DFT results

When PdCuSn2 in P-3m1, No. 164 is calculated with DFT (PBEsol), the elastic modulus C13 is 80.88 GPa, the elastic modulus C33 is 170.3 GPa, the elastic modulus C44 is 63.32 GPa, the Drude plasma energy ħω_p averaged over directions is 7.301 eV, the free-carrier plasma energy in the ab plane is 7.794 eV and the intraband plasma energy for polarisation parallel to the c axis is 6.199 eV.

When KNaAl2Te4 in P4/mcc, No. 124 is calculated with r2SCAN+rVV10, the static k value is 11.7.